Calculated properties

Within DFT-HSE06, Be5Si2N6 in C2 is found to have a theoretical minimum direct band gap of 4.14 eV, a calculated density of 3.09 g cm⁻³ and an energy relative to the most stable decomposition products of 40 meV per atom. calcium zirconium hexafluoride in #67 was studied in DFT-HSE06, where its theoretical minimum direct band gap equals 8.64 eV and its theoretical fundamental gap including spin–orbit effects equals 8.63 eV. Within DFT-HSE06, MgZn2P2 in P-3m1 is found to have a theoretical minimum direct band gap of 2.16 eV. yttrium orthoscandate in #185 was studied in DFT-HSE06, where its theoretical minimum direct band gap equals 4.87 eV and its theoretical fundamental gap including spin–orbit effects equals 4.86 eV. When YScO3 (amorphous) is measured, the band gap is 6.0 eV (film). PaTeClO6 in #74 was studied in DFT-HSE06, where its theoretical minimum direct band gap equals 3.46 eV, its theoretical fundamental gap including spin–orbit effects equals 3.52 eV and its theoretical lowest direct energy gap with spin–orbit effects equals 3.52 eV. C4H4BrCsN2O3 in #14 was studied in DFT-HSE06, where its theoretical minimum direct band gap equals 4.41 eV and its theoretical fundamental gap including spin–orbit effects equals 4.31 eV. Rb2SiS3 in #12 was studied in DFT-HSE06, where its theoretical minimum direct band gap equals 4.00 eV and its theoretical fundamental gap including spin–orbit effects equals 3.90 eV. thulium oxide selenide in #164 was studied in DFT-HSE06 (remark: 4f levels left out), where its theoretical minimum direct band gap equals 3.17 eV.